DFT results

We ran r2SCAN+rVV10 on CoO8Pt3 (space group R-3m) and found that its cell volume (hexagonal axes) is 408.2 Å³ and its number of atoms in the cell is 36.

When C2SiTa (space group P3m1) is calculated with DFT (PBEsol), the cell volume is 146.1 Å³ and the number of formula units Z is 3.

We ran r2SCAN meta-GGA on GeO8Si3 (space group P3) and found that its cell volume is 193.8 Å³ and its number of formula units Z is 1.

When ScSi2 (scandium disilicide) (space group I4/mmm) is calculated with DFT-LDA, the cell volume (6 atoms) is 95.74 Å³.

When GaHgISeTe (space group Cm) is calculated with r2SCAN+rVV10, the cell volume is 319.0 Å³ and the number of atoms in the cell is 10.

When CHf3N2 (space group P-3m1) is calculated with PET-OMat-S (machine-learned potential), the cell volume (Z = 1) is 71.83 Å³.

We ran r2SCAN+U on BaNb2O6Ti2 (space group P4/mmm) and found that its cell volume is 138.4 Å³ and its number of atoms in the cell is 11.

We ran r2SCAN meta-GGA on CuLaSTe (space group P2_1/c) and found that its cell volume is 380.0 Å³ and its number of formula units Z is 4.

We ran r2SCAN meta-GGA on AgMn3N (space group P-4m2) and found that its cell volume is 65.44 Å³, its number of formula units Z is 1 and its volume per atom is 13.09 Å³.

We ran DFT (PBEsol) on Be3CdSe2Te2 (space group R3m) and found that its cell volume (hexagonal axes, 24 atoms) is 530.3 Å³.

When In3Ni2Pt3Sb2Zr5 (space group C2) is calculated with r2SCAN meta-GGA, the cell volume (Z = 2) is 621.9 Å³ and the volume per atom is 20.73 Å³.

We ran r2SCAN+rVV10 on CaAuSCl (space group Cmme) and found that its cell volume (16 atoms) is 351.8 Å³ and its volume per atom is 21.99 Å³.

When AgSi2Zr (space group P4/nmm) is calculated with OFR2, the cell volume is 134.0 Å³, the number of atoms in the cell is 8 and the volume per atom is 16.75 Å³.

We ran HISS on AsAu2Ca4P (space group P2/m) and found that its cell volume is 223.7 Å³, its number of formula units Z is 1 and its volume per atom is 27.97 Å³.

When N4O3S4 (space group Fmm2) is calculated with r2SCAN+D4, the cell volume is 743.2 Å³ and the number of formula units Z is 4.

When B2HfO6Pb (space group R-3) is calculated with DFT (PBEsol), the cell volume (hexagonal axes, 30 atoms) is 364.1 Å³.